Calculations on tetragonal ScGeSe<sub>2</sub>I in I-4m2 with LDA yield a cell volume V of 289.7 Å³ and a number of formula units Z of 2.
With GFN1-xTB (tight binding), we obtain for cubic Ti<sub>4</sub>CN<sub>3</sub> in Pm-3m a unit cell volume (8 atoms) of 75.00 Å³ and a volume per atom of 9.374 Å³.